HClO (hypochlorous acid) (P2$_{1}$2$_{1}$2$_{1}$)
functional: r2SCAN+rVV10
unit-cell volume: 221.3 Å³
number of atoms in the cell: 12
volume per atom: 18.44 Å³

CuHg$_{2}$AlS$_{4}$ (I$\bar{4}$)
functional: AM05
unit cell volume (Z = 2): 344.3 Å³

LaRhSn$_{3}$ (I4mm)
functional: r2SCAN+rVV10+SOC
volume of the conventional unit cell: 247.3 Å³
number of atoms in the cell: 10

Sn2BiSbSe6 (R3)
functional: PET-OMAD-S+D3(BJ) (machine-learned potential)
volume of the unit cell (hexagonal axes, Z = 3): 779.3 Å³

AgPbAsSe$_{3}$ (Cm)
functional: r2SCAN+rVV10
unit cell volume (12 atoms): 290.9 Å³

Sc$_{2}$RhIr$_{11}$Sn$_{2}$B$_{2}$ (P4mm)
functional: r²SCAN
conventional cell volume: 259.6 Å³
number of atoms in the cell: 18

MgNiB$_{8}$O$_{14}$ (Amm2)
functional: r2SCAN+U
conventional cell volume (48 atoms): 360.0 Å³

PbGeAs$_{2}$ (Fdd2)
functional: PBEsol
remark: doubtful
unit cell volume: 777.9 Å³
number of formula units Z: 8

Hf3SiO8 (Immm)
functional: LAK
volume of the unit cell (Z = 2): 272.8 Å³

V$_{10}$Ge$_{3}$Si$_{3}$ (P$\bar{6}$2m)
functional: SevenNet-0 (machine-learned potential)
volume of the unit cell: 219.4 Å³
number of formula units Z: 1

ScAlN2 (P4/nmm)
functional: LDA
unit cell volume: 76.97 Å³
number of atoms in the cell: 8

W3MoSe8 (P-6m2)
functional: GFN1-xTB (tight binding)
remark: doubtful: it relaxed to a cell whose proportions differ from the given one's by over 8%
volume of the unit cell: 228.4 Å³
number of formula units Z: 1
volume per atom: 19.04 Å³

KAlSeS (Cc)
functional: PBE
unit-cell volume (Z = 4): 444.8 Å³

SnPTe$_{3}$ (P2$_{1}$/c)
functional: MACE-MPA-0 (machine-learned potential)
unit cell volume: 654.7 Å³
number of formula units Z: 4

LiRu$_{7}$Rh$_{4}$ (P$\bar{6}$m2)
functional: r²SCAN
cell volume (Z = 1): 162.8 Å³
volume per atom: 13.57 Å³

CaIr$_{2}$Ga$_{2}$ (I4/mmm)
functional: r²SCAN
conventional cell volume (10 atoms): 181.2 Å³

3R-silver indium oxide
functional: r²SCAN
unit cell volume (hexagonal axes): 177.0 Å³
number of formula units Z: 3

GaBAsSb (R3m)
functional: r2SCAN+rVV10
unit cell volume (hexagonal axes): 236.0 Å³
number of atoms in the cell: 12

HfBe$_{4}$C$_{3}$ (P$\bar{3}$m1)
functional: r2SCAN+rVV10
unit cell volume: 68.24 Å³
number of atoms in the cell: 8
volume per atom: 8.530 Å³

Na4Au3Al (R3m)
functional: r²SCAN
cell volume (hexagonal axes): 470.9 Å³
number of atoms in the cell: 24
volume per atom: 19.62 Å³

CsZnBO$_{3}$ (P2$_{1}$3)
functional: HSE06
unit cell volume: 413.8 Å³
number of formula units Z: 4

Y$_{3}$GaAl$_{2}$N$_{6}$ (P3m1)
functional: r²SCAN
unit cell volume (12 atoms): 172.7 Å³

LiInTe$_{2}$ (lithium indium ditelluride) (P$\bar{4}$m2)
functional: r2SCAN+rVV10
unit cell volume (4 atoms): 129.8 Å³

ScGaN$_{2}$ (R$\bar{3}$m)
functional: PBEsol
volume of the unit cell (hexagonal axes): 123.2 Å³
number of formula units Z: 3

Tl$_{8}$S$_{3}$I$_{2}$ (C2/m)
functional: r2SCAN+rVV10
cell volume: 909.0 Å³
number of formula units Z: 2

In (indium metal) (R$\bar{3}$m)
functional: PET-OMat-S (machine-learned potential)
volume of the unit cell (hexagonal axes, 3 atoms): 84.19 Å³

Au$_{8}$Ag (I4/mmm)
functional: r²SCAN
cell volume V (Z = 2): 315.6 Å³

Fr$_{3}$Ce(PO$_{4}$)$_{2}$ (P$\bar{3}$m1)
functional: r2SCAN+U
cell volume V (14 atoms): 270.8 Å³
volume per atom: 19.34 Å³

BaAu$_{2}$Bi$_{2}$ (P2$_{1}$/m)
functional: PET-OMat-S (machine-learned potential)
volume of the unit cell (Z = 2): 298.0 Å³
volume per atom: 29.80 Å³

Ba$_{6}$Se$_{5}$ (C2/m)
functional: r2SCAN+rVV10
cell volume: 855.1 Å³
number of atoms in the cell: 22
volume per atom: 38.87 Å³

Au$_{2}$Ag$_{6}$Bi (Immm)
functional: PBEsol
volume of the conventional unit cell: 325.4 Å³
number of formula units Z: 2

BaSr$_{2}$Zn$_{4}$ (Immm)
functional: PBEsol
volume of the unit cell (14 atoms): 400.5 Å³
volume per atom: 28.61 Å³